We ran PBEsol on Ge3PbSTe3 (#8) and found that its cell volume V is 417.6 Å³, its number of formula units Z is 2 and its volume per atom is 26.10 Å³.
When thortveitite (O7Sc2Si2) (#12) is calculated with PBE, the unit cell volume (Z = 2) is 260.1 Å³.
When Ba2Pt3HgSn4 (P-4m2) is calculated with PET-OMat-S (machine-learned potential), the unit-cell volume (Z = 1) is 259.6 Å³.
We ran r2SCAN on Ca2YO3 (C2/m) and found that its cell volume (Z = 2) is 164.7 Å³.